We ran r²SCAN on monoclinic CaO8P2Sn (No. 15) and found that its bulk modulus divided by modulus of rigidity is 1.59, its longitudinal elastic wave velocity (vl) is 6.07 km s⁻¹, its shear wave velocity is 3.55 km s⁻¹, its mean sound velocity vm is 3.94 km s⁻¹, its T_Debye is 505 K and its minimum lattice contribution to the thermal conductivity is 1.4 W m-1 K-1. We ran r²SCAN on MoNi6Rh (Fmmm) and found that its Drude plasma frequency is 2.74 eV, its square root of the mean-square Fermi velocity is 1.90 ×10⁵ m/s, its figure of merit ρ0λ is 14.5 ×10⁻¹⁶ Ω m², its minimum unscreened plasma frequency is 2.60 eV, its maximum plasma frequency is 2.95 eV and its ρ × λ (best axis) is 12.6 ×10⁻¹⁶ Ω m². We ran HISS on rhombohedral CrN5Nb2Ti2 (No. 160) and found that its magnetic moment per atom is 0.2 Bohr magnetons per atom. When tetragonal B2Os2Sr (No. 139) is calculated with r²SCAN, the E_form of the lowest-energy stoichiometric antisite pair is 3.55 eV. We ran OFR2 on tetragonal MnNi6Pt (No. 123) (2/2 superlattice) and found that its magnetic moment per atom is 1.0 Bohr magnetons per atom. We ran r²SCAN on trigonal F6Mg2Zn (No. 164) (evaluated at temperature T = 600 K) and found that its lattice thermal conductivity along the a axis is 2.6 W m-1 K-1, its lattice contribution to the b-axis thermal conductivity is 2.6 W m-1 K-1 and its LTC along the c-axis is 1.9 W m-1 K-1. When a hexagonal Ba3Ir2O9(10-11) slab (No. 194) is calculated with r²SCAN, the specific surface energy is 0.6 J/m2. We ran r²SCAN on orthorhombic ordered HgSe0.75S0.25 (No. 31) and found that its ΔHf is -0.2 eV/atom. We ran r²SCAN+U+rVV10 on monoclinic Cl5FePd (No. 15) and found that its exfoliation energy normalised by in-plane area is 12.8 meV/Å², its E_exfol/atom is 59 meV/atom, its exfoliation energy of the unrelaxed monolayer is 15.8 meV/Å² and its single-layer ionization energy (IE) is 7.83 eV. We ran r²SCAN on tetragonal ordered SrIr2In0.5Ga1.5 (No. 115) and found that its hyperbolic window width is 0.00 eV and its mean imaginary part of the interband dielectric function from 800 to 2500 nm is 32. We ran HSE06 on cubic F3Y (No. 221) and found that its calculated bandgap is 9.3 eV. We ran r²SCAN on Na2MgSi5O12 (P2/c) and found that its energy above the convex hull is 13 meV/atom, its atomisation energy per atom is 5.95 eV/atom and its crystal density is 3.29 g/cm3. We ran r²SCAN+SOC on electrons in AuAsS (Pca21) (remark: The undoped crystal's own electrons and holes change the coefficient by 10 μV/K or more up to 10¹⁸ per cm³ at 600 K and up to 10¹⁹ at 900 K, and the second set's often at heavier doping and lower temperature too. Those values hang on the gap, and on giving electrons and holes the same relaxation time. r2SCAN usually makes a gap too narrow. HSE06 gives these bands a gap of 0.84 eV) and found that its Seebeck coefficient α for a doping density of 1e+18/cm³ at room temperature is -440 μV K⁻¹, its Seebeck coefficient α for a doping density of 1e+19/cm³ at room temperature is -247 μV K⁻¹, its Seebeck coefficient α for a doping density of 1e+20/cm³ at room temperature is -91 μV K⁻¹ and its Seebeck coefficient α for a doping density of 1e+21/cm³ at room temperature is -40 μV K⁻¹. We ran r²SCAN on tetragonal Ag8In4Sr (No. 139) and found that its electric field gradient Vzz at In is -4.95 ×10²¹ V/m², its In quadrupolar asymmetry parameter ηQ is 0.15, its magnitude of CQ(In) is 92.3 MHz and its highest In NQR frequency is 15.4 MHz. When hexagonal C2Hf2NTa (No. 186) is calculated with r²SCAN, the shear modulus of elasticity is 193 GPa and the Young modulus is 473 GPa. When monoclinic Mg2O4Pb (No. 12) is calculated with CAM-B3LYP, the calculated minimum direct band gap is 5.963 eV and the optical transition energy (median) is 12.30 eV. We ran r²SCAN+rVV10 on P63mc ZnO(10-10) on Fm-3m CaO(100) and found that its work of separation (WoS) is 1.16 J/m2, its minimum interfacial distance is 2.05 Å and its interface dipole potential is 1.59 eV. We ran r²SCAN+rVV10 on amorphous germanium-tellurium (25 at.% Ge and 75 at.% Te) (remark: a learned potential made the glass; this method failed its lab check; its conductivities tend to be low) and found that its κAF at 600 K is 0.128 W m-1 K-1. When trigonal HfLaO6Ta (No. 163) is calculated with r²SCAN, the mean net atomic charge of La from Bader analysis is 2.30 e, the mean net atomic charge of Hf from Bader analysis is 2.69 e, the mean net atomic charge of Ta from Bader analysis is 3.01 e and the mean net atomic charge of O from Bader analysis is -1.33 e. When LTO Nd2NiO4 is calculated with r²SCAN+U shifted to the HSE06 gap (remark: 4f levels left out), the E_onset (direct absorption, α = 1/μm) is 4.35 eV, the calculated offset of the absorption onset above the band gap is 0.67 eV, the E_onset (direct absorption, α = 10/μm) is 5.29 eV, the direct contribution to the absorption coefficient at 589 nm is 0.00 per μm and the ideal PCE at 0.5 μm absorber thickness (direct transitions only) is 0.0 %. We ran r²SCAN+rVV10 on Ni2PtBi6 (P-31m) and found that its reflectivity for light of wavelength 450 nm is 69 %, its reflectivity for light of wavelength 550 nm is 72 %, its reflectivity for light of wavelength 633 nm is 70 % and its reflectivity for light of wavelength 650 nm is 70 %. When hexagonal Se2W (No. 187) (ε_biax = +3% in the (0001) plane, all other strains zero) is calculated with HSE06+D3, the electron effective mass is 0.39 m0. We ran r²SCAN on an orthorhombic CoPd(021) slab (No. 63) (Co termination above Pd) and found that its specific surface energy is 1.9 J/m2. We ran r²SCAN on YNiGa5 (P4/mmm) and found that its 400–700 nm absorption cross section per volume of a sphere in water in the small-particle limit is 11 μm²/μm³ and its 700–1350 nm absorption cross section per volume of a sphere in water in the small-particle limit is 4.8 μm²/μm³.